[r²SCAN] orthorhombic Zr3Ni4Ge4 in Immm: superconducting Tc (mu* = 0.10) = 0.00 K, superconducting Tc (mu* = 0.16) = 0.00 K
[PBEsol+SOC] epsilon-Ag3Sn in Pmmn: superconducting Tc (mu* = 0.10) = 0.00 K, superconducting Tc (mu* = 0.16) = 0.00 K
[PBEsol+SOC] Pd5SnP in P4/mmm: superconducting Tc (mu* = 0.10) = 0.11 K, superconducting Tc (mu* = 0.16) = 0.00 K
[r²SCAN] cubic Nb15Ru in Pm-3m: superconducting Tc (mu* = 0.10) = 13 K, superconducting Tc (mu* = 0.16) = 8.7 K
[r²SCAN] ZrNbP in Pnma: superconducting Tc (mu* = 0.10) = 0.59 K, superconducting Tc (mu* = 0.16) = 0.00 K
[r²SCAN] cubic NiCu7 in Fm-3m: superconducting Tc (mu* = 0.10) = 0.00 K, superconducting Tc (mu* = 0.16) = 0.00 K
[r²SCAN] D023-ZrGa3 in I4/mmm: superconducting Tc (mu* = 0.10) = 0.00 K, superconducting Tc (mu* = 0.16) = 0.00 K
[r²SCAN] monoclinic TaW in P21/m: superconducting Tc (mu* = 0.10) = 0.96 K, superconducting Tc (mu* = 0.16) = 0.17 K
[r²SCAN] tetragonal TiNbC2 in P4/mmm: superconducting Tc (mu* = 0.10) = 7.4 K, superconducting Tc (mu* = 0.16) = 2.9 K
[r²SCAN] cubic Hf3In in Pm-3m: superconducting Tc (mu* = 0.10) = 0.41 K, superconducting Tc (mu* = 0.16) = 0.00 K
[r²SCAN] hexagonal Nb3S4 in P63/m: superconducting Tc (mu* = 0.10) = 9.6 K, superconducting Tc (mu* = 0.16) = 5.6 K
[PBEsol+SOC] tetragonal SrAu2Ga2 in P4/nmm: superconducting Tc (mu* = 0.10) = 2.0 K, superconducting Tc (mu* = 0.16) = 1.0 K
[r²SCAN] orthorhombic ordered TiGe1.5Si0.5 in C2221: superconducting Tc (mu* = 0.10) = 0.12 K, superconducting Tc (mu* = 0.16) = 0.00 K
[PBEsol+SOC] tetragonal Pd5TlP in P4/mmm: superconducting Tc (mu* = 0.10) = 0.00 K, superconducting Tc (mu* = 0.16) = 0.00 K